r²SCAN+rVV10 gives TlGe3Br7 (C2/m) an electrons per atom (filled shells, Tl 6s) of 2.0, a band centre from the valence band top (filled shells, Tl 6s) of -4.17 eV, an electrons per atom (filled shells, Tl 6p) of 0.8, an electrons per atom (filled shells, Ge 4s) of 2.0, a band centre from the valence band top (filled shells, Ge 4s) of -6.51 eV and an electrons per atom (filled shells, Ge 4p) of 1.6.
r2SCAN gives Ca2RuGaN (P4/mmm) an electrons per atom (filled shells, Ru 4d) of 7.1, a band centre from the Fermi level (filled shells, Ru 4d) of -2.29 eV, an electrons per atom (filled shells, Ga 4s) of 1.6, a band centre from the Fermi level (filled shells, Ga 4s) of -6.18 eV, an electrons per atom (filled shells, Ga 4p) of 2.7 and a band centre from the Fermi level (filled shells, Ga 4p) of -1.65 eV.
r2SCAN predicts that NiPd2 (C2/m) has an electrons per atom (filled shells, Ni 3d) of 8.6, a band centre from the Fermi level (filled shells, Ni 3d) of -2.37 eV, an electrons per atom (filled shells, Pd 4d) of 9.3 and a band centre from the Fermi level (filled shells, Pd 4d) of -2.81 eV.
r2SCAN gives ZrTa2Mn9 (R-3m) an electrons per atom (filled shells, Zr 4d) of 3.3, a band centre from the Fermi level (filled shells, Zr 4d) of -2.02 eV, an electrons per atom (filled shells, Ta 5d) of 4.2, a band centre from the Fermi level (filled shells, Ta 5d) of -2.13 eV, an electrons per atom (filled shells, Mn 3d) of 5.7 and a band centre from the Fermi level (filled shells, Mn 3d) of -2.91 eV.
r2SCAN gives FeSbTe (P2_1/c) an electrons per atom (filled shells, Fe 3d) of 7.0, a band centre from the Fermi level (filled shells, Fe 3d) of -2.20 eV, an electrons per atom (filled shells, Sb 5s) of 1.7, a band centre from the Fermi level (filled shells, Sb 5s) of -9.65 eV, an electrons per atom (filled shells, Sb 5p) of 3.3 and a band centre from the Fermi level (filled shells, Sb 5p) of -3.52 eV.
r2SCAN gives Sr3Cu2Cd2As4 (P-3m1) an electrons per atom (filled shells, As 4p) of 4.7 and a band centre from the valence band top (filled shells, As 4p) of -2.88 eV.
r²SCAN+rVV10 predicts that Tl3BiSb2Te6 (C2/m) has an electrons per atom (filled shells, Sb 5s) of 1.9, a band centre from the valence band top (filled shells, Sb 5s) of -8.96 eV, an electrons per atom (filled shells, Sb 5p) of 2.7, an electrons per atom (filled shells, Te 5s) of 1.8, a band centre from the valence band top (filled shells, Te 5s) of -11.20 eV and an electrons per atom (filled shells, Te 5p) of 4.3.
r²SCAN+rVV10 predicts that C7H6CuMo2N4O7 (P-1) has an electrons per atom (filled shells, Cu 3d) of 9.2, a band centre from the valence band top (filled shells, Cu 3d) of -2.11 eV, an electrons per atom (filled shells, Mo 4d) of 3.4, a band centre from the valence band top (filled shells, Mo 4d) of -4.26 eV, an electrons per atom (filled shells, C 2p) of 2.5 and a band centre from the valence band top (filled shells, C 2p) of -5.36 eV.
r2SCAN gives Ba2GdCmO6 (Fm-3m) an electrons per atom (filled shells, Ba 5p) of 5.9, a band centre from the Fermi level (filled shells, Ba 5p) of -12.50 eV, an electrons per atom (filled shells, Gd 5d) of 1.3, a band centre from the Fermi level (filled shells, Gd 5d) of -3.48 eV, an electrons per atom (filled shells, Gd 4f) of 7.0 and a band centre from the Fermi level (filled shells, Gd 4f) of -2.90 eV.
r2SCAN predicts that Y5Sc2 (C2/c) has an electrons per atom (filled shells, Y 4d) of 2.1, a band centre from the Fermi level (filled shells, Y 4d) of -1.01 eV, an electrons per atom (filled shells, Sc 3d) of 1.7 and a band centre from the Fermi level (filled shells, Sc 3d) of -0.84 eV.
r2SCAN gives SrRuPdGe2 (I-4m2) an electrons per atom (filled shells, Ge 4p) of 3.0 and a band centre from the Fermi level (filled shells, Ge 4p) of -3.36 eV.
r2SCAN predicts that HoRuGa3 (Pm-3m) has an electrons per atom (filled shells, Ho 5d) of 2.4, a band centre from the Fermi level (filled shells, Ho 5d) of -2.77 eV, an electrons per atom (filled shells, Ru 4d) of 7.4, a band centre from the Fermi level (filled shells, Ru 4d) of -2.12 eV, an electrons per atom (filled shells, Ga 4s) of 1.0 and a band centre from the Fermi level (filled shells, Ga 4s) of -6.68 eV.
r2SCAN gives MgGa2Bi (P4/mmm) an electrons per atom (filled shells, Ga 4s) of 1.5, a band centre from the Fermi level (filled shells, Ga 4s) of -5.23 eV, an electrons per atom (filled shells, Ga 4p) of 1.9, a band centre from the Fermi level (filled shells, Ga 4p) of -3.72 eV, an electrons per atom (filled shells, Bi 6s) of 1.8 and a band centre from the Fermi level (filled shells, Bi 6s) of -10.99 eV.
r2SCAN gives UGa2 (P6/mmm) an electrons per atom (filled shells, Ga 4p) of 2.1 and a band centre from the Fermi level (filled shells, Ga 4p) of -2.75 eV.
r²SCAN+rVV10 predicts that NdSe2 (neodymium diselenide) (P2_1/c) has an electrons per atom (filled shells, Nd 5d) of 1.9, an electrons per atom (filled shells, Se 4p) of 4.5 and a band centre from the valence band top (filled shells, Se 4p) of -3.06 eV.
r2SCAN gives SrLaPd4Sn2 (P-6m2) an electrons per atom (filled shells, La 5d) of 1.9, a band centre from the Fermi level (filled shells, La 5d) of -2.61 eV, an electrons per atom (filled shells, La 4f) of 0.2, a band centre from the Fermi level (filled shells, La 4f) of -2.17 eV, an electrons per atom (filled shells, Pd 4d) of 9.4 and a band centre from the Fermi level (filled shells, Pd 4d) of -3.12 eV.